SrAg5In (I-4m2) was studied in r2SCAN, where its real part of the dielectric function at 633 nm equals -15 and its dielectric loss factor ε″ at 633 nm wavelength equals 8.9.